{"formula": "Sn2CuAs3(010) surface", "sg": "Cc, #9", "case": "outermost layer As, subsurface CuSnAs", "xc": "r²SCAN+rVV10", "outer atoms move out from slab middle (As) [Å]": 0.05}
{"formula": "In3AsP2", "sg": "Cc, #9", "xc": "r²SCAN with spin–orbit coupling", "remark": "The undoped crystal's own electrons and holes change the coefficient by 10 μV/K or more up to 10¹⁸ per cm³ at 900 K, and the second set's often at heavier doping and lower temperature too. Those values hang on the gap, and on giving electrons and holes the same relaxation time. r2SCAN usually makes a gap too narrow. HSE06 gives these bands a gap of 1.02 eV", "undoped conductivity over relaxation time (600 K) [×10¹⁸ per Ω m s]": 0.0035, "undoped conductivity over relaxation time (900 K) [×10¹⁸ per Ω m s]": 0.065}